Simulation summary

Crystal; Symmetry; Functional; Remark; Result
Sc₄La₃BiO₁₂; P1, #1; DFT (PBEsol); -; "volume of the conventional unit cell 264.1 Å³; number of formula units Z 1"
Ti₆CrFe₅; Immm, #71; r2SCAN meta-GGA; -; "volume of the conventional unit cell 326.2 Å³; number of atoms in the cell 24"
Cu₈TeS₄; Cm, #8; r2SCAN meta-GGA; -; "volume of the conventional unit cell 466.7 Å³; number of formula units Z 2; volume per atom 17.95 Å³"
Fe₅As₄; P4mm, #99; r2SCAN meta-GGA; -; "volume of the conventional unit cell (9 atoms) 147.2 Å³; volume per atom 16.36 Å³"
Li₃Ni₂Si₂; R3̄m, #166; r2SCAN meta-GGA; -; "volume of the conventional unit cell (hexagonal axes) 247.2 Å³; number of formula units Z 3; volume per atom 11.77 Å³"
RbYS₂; R3̄m, #166; DFT (PBEsol); -; "volume of the conventional unit cell (hexagonal axes, 12 atoms) 317.2 Å³; volume per atom 26.43 Å³"
Ca₃C₃S; Cm, #8; r2SCAN meta-GGA; -; "volume of the conventional unit cell 244.6 Å³; number of formula units Z 2"
PbZrNAs; P3m1, #156; PET-OMAD-S (machine-learned potential); -; "volume of the conventional unit cell 86.26 Å³; number of atoms in the cell 4"
ZnCr₂O₄; Fd3̄m, #227; BEEF-vdW; -; "volume of the conventional unit cell 599.2 Å³; number of formula units Z 8"
SiGeO4; C2221; DFT (PBE); -; volume of the conventional unit cell (24 atoms) 367.2 Å³
body-centered tetragonal In; -; r2SCAN meta-GGA; doubtful: it relaxed to a cell whose proportions differ from the given one's by over 8%; "volume of the conventional unit cell 53.11 Å³; number of atoms in the cell 2"
GeVO(PO4); P-1; r2SCAN+U; -; "volume of the conventional unit cell 199.5 Å³; number of atoms in the cell 16"
SrPtZnSi₂; F222, #22; DFT (PBEsol); -; "volume of the conventional unit cell 358.5 Å³; number of formula units Z 4"
Hf₂NbMn; P4/mmm, #123; r2SCAN meta-GGA; -; "volume of the conventional unit cell 76.48 Å³; number of atoms in the cell 4"
simple cubic Bi; Pm-3m; PBEsol+D3(BJ); -; "volume of the conventional unit cell 32.06 Å³; number of atoms in the cell 1; volume per atom 32.06 Å³"
Sc2Te3; Fddd; MACE-MPA-0 (machine-learned potential); -; "volume of the conventional unit cell 2462 Å³; number of atoms in the cell 80"
CuAu14Si; Amm2; r2SCAN meta-GGA; -; "volume of the conventional unit cell 550.7 Å³; number of atoms in the cell 32"
ZnSnN₂; R3m, #160; DFT (PBE); -; volume of the conventional unit cell (hexagonal axes, 12 atoms) 168.9 Å³
SnGeSSe; Pm, #6; rev-vdW-DF2; -; "volume of the conventional unit cell (8 atoms) 192.8 Å³; volume per atom 24.10 Å³"
ZnSc₆Se₅; C2/m, #12; r2SCAN meta-GGA; -; volume of the conventional unit cell (Z = 2) 491.0 Å³
α-MgH2; P42/mnm; PET-OMATPES (a learned potential that was trained on r2SCAN), at its own relaxed structure and not DFT's; -; "volume of the conventional unit cell 60.30 Å³; number of formula units Z 2"
Ba₂SrZr₃O₉; P3̄m1, #164; rigid-ion Morse (force field); -; volume of the conventional unit cell (Z = 1) 219.7 Å³
Ba6PN2; C2/m; DFT (PBEsol); doubtful: it relaxed to a cell whose proportions differ from the given one's by over 8%; volume of the conventional unit cell (18 atoms) 680.9 Å³
HfRhPtSi; I-4m2; PET-OMat-S (machine-learned potential); -; "volume of the conventional unit cell (8 atoms) 124.7 Å³; volume per atom 15.59 Å³"